Computed values

| compound | symmetry | theory | remark | result |
|---|---|---|---|---|
| YCo | Pnma, No. 62 | r2SCAN | - | net moment 0.00 μB/formula unit |
| LiFePd2 | P4/mmm | r2SCAN | - | magnetic moment 0.00 μB/formula unit |
| rock-salt calcium telluride | Fm$\bar{3}$m, No. 225 | HSE06 | - | magnetic moment per formula unit 0.00 μB |
| Th2Ir6B | Fm-3m | r2SCAN | - | total spin moment per formula unit 0.00 μB |
| A15 V$_{3}$Pd | - | r2SCAN | - | magnetic moment 0.00 μB/formula unit |
| Cd$_{3}$BeO$_{4}$ | P$\bar{4}$3n, No. 218 | r2SCAN | - | magnetic moment per formula unit 0.00 μB |
| AgCo$_{2}$F$_{12}$ | P$\bar{1}$, No. 2 | r²SCAN+U+rVV10 | - | magnetic moment 9.0 μB/formula unit |
| Sr$_{3}$LaCoO$_{6}$ | R$\bar{3}$c, No. 167 | PBE+U | - | total magnetic moment per formula unit 0.00 μB |
| Zr$_{4}$Ir | I4/m, No. 87 | r2SCAN | - | net magnetisation per formula unit 0.00 μB |
| ScMgCu$_{4}$ | F$\bar{4}$3m, No. 216 | r2SCAN | - | total magnetic moment per formula unit 0.00 μB |
| LiO3 | Imm2 | r²SCAN+rVV10 | - | net magnetisation per formula unit 0.00 μB |
| CuFePtNi3 | P4mm | r2SCAN | another spin order may be lower | magnetic moment 5.48 μB/formula unit |
| EuIrGe$_{3}$ | I4mm, No. 107 | r2SCAN | - | net moment per formula unit 0.00 μB |
| PbYO$_{2}$ | R$\bar{3}$m, No. 166 | r2SCAN | - | total magnetic moment per formula unit 0.00 μB |
| Rb$_{2}$Sr(TeO$_{3}$)$_{2}$ | R$\bar{3}$m, No. 166 | r²SCAN+rVV10 | - | total moment μ$_{tot}$ 0.00 μB per formula unit |
| Zn3Ta2O8 | C2/c | PBEsol | - | magnetic moment 0.00 μB per formula unit |
| Zr3VS8 | R-3m | v2-sregTM | another spin order may be lower | net magnetic moment 1.00 μB per formula unit |
| Rb$_{2}$LiNbSe$_{4}$ | Fddd, No. 70 | r²SCAN+rVV10 | - | total magnetic moment per formula unit 0.00 μB |
| Fe$_{4}$GaAl$_{6}$ | I4mm, No. 107 | r2SCAN | - | total spin moment 0.00 μB per formula unit |
| Be$_{3}$H$_{4}$ClF | P1, No. 1 | HSE06 | - | net magnetic moment 0.00 μB per formula unit |
| ScHfIrCo | F-43m | r²SCAN+SOC | - | total moment μ$_{tot}$ 1.04 μB per formula unit |
| Be$_{4}$(BO$_{4}$)(PO$_{4}$) | R3, No. 146 | r²SCAN0 | - | net magnetic moment 0.00 μB/formula unit |
| Y$_{4}$MnCoSi$_{4}$ | P2$_{1}$/m, No. 11 | r2SCAN | - | total spin moment 0.00 μB/formula unit |
| Cs$_{2}$CaSnCl$_{6}$ | Fm$\bar{3}$m, No. 225 | r²SCAN+rVV10 | - | total spin moment 0.00 μB per formula unit |